DFT results

crystal  space group  functional  remark  magnetic moment [μB per formula unit]
Ca3Mn4Si4  I-43m  PBE  other calculations of this phase find no net moment  7.44
Nb2Pd2Zn  I4/mmm  PBE  -  0.00
MnFe$_{4}$B$_{2}$Si  I4/mcm  TPSS  -  8.47
Nb$_{3}$Co$_{2}$Mo$_{2}$ intermetallic  R$\bar{3}$m  HSE06  another spin order may be lower  4.09
cesium sodium telluride (Cs$_{3}$NaTe$_{2}$)  Cmcm  PBEsol  -  0.00
tantalum vanadium gold carbide (Ta$_{2}$V$_{2}$AuC$_{3}$)  P6$_{3}$/mmc  r²SCAN  -  0.00
lithium nickel titanium oxide (Li$_{2}$Ni$_{2}$TiO$_{5}$)  C2/c  r2SCAN+U  -  0.00
SrLa2Si2S2  R-3m  r²SCAN  -  0.00
VIr  Pm-3m  PBEsol  -  1.54
manganese tin sulfide (MnSnS$_{3}$)  P2$_{1}$/m  vdW-DF  another spin order may be lower  4.17
tetragonal scheelite BiVO4  I41/a  r2SCAN+U  -  0.00
NaBa  Pm-3m  PBE  -  0.00
calcium lanthanum iridium oxide (CaLa$_{2}$IrO$_{6}$)  R$\bar{3}$  vdW-DF-cx  -  0.98
CrTiOCl$_{7}$  Imm2  PBE  -  1.0
chromium(VI) oxide  Pnma  r2SCAN+rVV10  -  0.00
potassium cobalt copper hydride (K$_{2}$CoCuH$_{6}$)  Fm$\bar{3}$m  r²SCAN  -  0.00